Simulation summary

Within PBEsol, Ac4N2O2BrCl (space group C222) (remark: doubtful: the cell and its end members may not have kept one structure) is found to have an energy of mixing from Ac2NOBr and Ac2NOCl in the I-4m2 structure of 1.263 meV/atom.